[r²SCAN] Ag3Sc3Se8Zr [#166]: unit cell volume (hexagonal axes, 45 atoms) = 1049 Å³
[LDA] lead diselenide [#205]: unit cell volume (12 atoms) = 347.8 Å³
[HSE] Fe5Pd [P2/m]: unit cell volume (Z = 1) = 78.04 Å³
[PET-OMat-S (machine-learned potential)] BaPd2P2 [P4/mmm]: unit cell volume (Z = 1) = 106.6 Å³